Calculated properties

Task: estimate the r2SCAN meta-GGA result for tetragonal ordered CoIn0.2Ga0.8 [P4/mmm].
Answer: net spin moment 0.00 μ_B/atom

Q: What does r2SCAN meta-GGA give for monoclinic Y4Co2Ga5 [P2/m]?
A: The Ga 4p PDOS per atom integrated over occupied states is 2.2 and the centre of gravity of the occupied Ga 4p states with respect to the Fermi energy is -2.39 eV.